DFT results

| Formula | Symmetry | System | lab value | Method | Remark | Result |
|---|---|---|---|---|---|---|
| In₄Al₃Sb₇ | R3m | R3m-ordered, unlike-pair fraction 14% | - | DFT-r2SCAN | - | energy relative to the R3m order with 29% unlike pairs 0.733 meV/atom |
| Sn5HgSe6 | C2/m | - | - | DFT (LDA) | - | density of states within about 0.4 eV of the Fermi level 0.270 states/eV per atom |
| FeIr₄ | I4/m | Hg in dilute solid solution | - | DFT-r2SCAN | - | heat of solution of Hg 1.88 eV; heat of solution of Hg at saturation 1.88 eV; change of volume by one atom of Hg 7.2 Å³ |
| L12 ZrPt₃ | - | - | - | DFT-r2SCAN | - | wavelength (dip in reflectance) 550 nm; reflectance (dip in reflectance) 55 % |
| Mg₂SiO₄ | I4̄2d | - | Mg2SiO4 (forsterite, Pnma): band gap 8.7 eV (300 K, normal-incidence specular reflectance), band gap 8.8 eV (298 K, approximate value) | DFT-HSE06 | - | calculated least direct gap 6.44 eV; calculated band gap with spin-orbit coupling 6.39 eV |
| Cs2TlAlF6 | Fm-3m | - | - | DFT-r2SCAN | - | energy above hull 0.0 meV/atom; cohesive energy 4.44 eV/atom; density 5.49 g/cm³; formation energy with spin-orbit coupling -3.189 eV/atom |
| TiAu₄In | Pmmm | - | - | DFT-r2SCAN | - | Curie Weiss temperature 137 K |
| Cu₆CrO₈ | Pm3̄ | - | - | r2SCAN + SOC | - | orbital moments (spins along [111], Cu) 0.029 μB; orbital moments (spins along [111], Cr) -0.024 μB; orbital moments (spins along [2 −1 −1], Cu) 0.032 μB; orbital moments (spins along [2 −1 −1], Cr) -0.024 μB |
| Fe₄CoRh₃ | P4/mmm | - | - | DFT-r2SCAN | - | states at the Fermi level 0.78 per eV per atom |
| foordite (SnNb₂O₆) | - | point defect Cl_O, 8f site at (0.07, 0.08, 0.59) | - | r2SCAN with HSE06 band edges | further charges may be stable | emission width at 300 K (hole capture at charge 0) 0.50 eV |
| MgMnGa4Se8 | C2 | - | - | r2SCAN+rVV10 | - | nearest neighbours (Ga–Se) 2.41 Å; nearest neighbours (Mn–Se) 2.54 Å; nearest neighbours (Mg–Se) 2.57 Å |
| BaTiO₃ | C222₁ | point defect Pd_Ti (site 1 of 2), 1 in every 6 substituted | - | DFT-PBEsol | doubtful | substitution energy 8.4 eV |
| Co₂S₃ | Pbcn | - | - | DFT-HSE06 | - | calculated band gap 0.8 eV |
| Sc₆Pt₂C | P2₁/c | - | - | DFT-r2SCAN | - | energy of formation -0.9 eV per atom |
| BaBiO2I | Cmcm | - | - | DFT-r2SCAN | - | electrons per atom (filled shells, Ba 5p) 5.9; band centre from the valence band top (filled shells, Ba 5p) -10.99 eV; electrons per atom (filled shells, Bi 6s) 1.7; band centre from the valence band top (filled shells, Bi 6s) -8.24 eV; electrons per atom (filled shells, Bi 6p) 1.5; band centre from the valence band top (filled shells, Bi 6p) -2.97 eV |
| bixbyite Y₂O₃ | - | (Al_Y–Si_Y) defect complex | - | DFT-HSE06 | some electrons of Al_Y–Si_Y(-2) may be the host's own | transition level above valence band (-1/-2) 5.41 eV; transition level below conduction band (-1/-2) 0.24 eV |
| BaRh₂Si₂ | I4/mmm | - | - | DFT-r2SCAN | - | elastic constant (C11) 182 GPa; elastic constant (C12) 81.3 GPa; elastic constant (C13) 45.5 GPa; elastic constant (C33) 73.4 GPa; elastic constant (C44) 49.1 GPa; elastic constant (C66) 92.6 GPa |
| Mg₂PdAu₆ (010) | C2/m | 3.9 Å slab | - | DFT-HSE06 | - | calculated band gap 0.0 eV |
| AgGaSn | F4̄3m | NSP calculation | - | r2SCAN+rVV10 | - | density 7.49 g/cm³; cohesive energy 3.10 eV/atom; states at Fermi level 0.289 per eV per atom |
| Y₄Bi₂AsSe | P2/m | - | - | r2SCAN+rVV10 | - | electrons per atom (filled shells, Y 4d) 2.0; electrons per atom (filled shells, Bi 6s) 1.6; band centre from the Fermi level (filled shells, Bi 6s) -11.21 eV; electrons per atom (filled shells, Bi 6p) 3.8; band centre from the Fermi level (filled shells, Bi 6p) -2.64 eV; electrons per atom (filled shells, As 4s) 1.5 |
| Bi (0001)/SrHfO₃ (001) | - | - | - | r2SCAN+rVV10 | this method failed a lab check: a work of adhesion's change between two substrates | work of separation 0.42 J/m²; work of adhesion (at most twice the metal's surface energy) 0.42 J/m²; contact angle 70 degrees |
| LuCuS₂ | P3m1 | - | - | r2SCANh | - | electronic permittivity 6.93; lowest optical vibration at Γ 78 cm⁻¹; highest vibration at Γ, with the longitudinal shift 362 cm⁻¹ |
| YCuSi₂ | Cmcm | - | - | DFT-r2SCAN | - | mean energy of a set of vacancies 0.87 eV |
| B2S2O9 | C2 | electrons | - | HSE06 + SOC | - | Seebeck coefficient at 300 K (doping 1e+18 per cm³) -433 μV/K; Seebeck coefficient at 300 K (doping 1e+19 per cm³) -240 μV/K; Seebeck coefficient at 300 K (doping 1e+20 per cm³) -84 μV/K; Seebeck coefficient at 300 K (doping 1e+21 per cm³) -15 μV/K |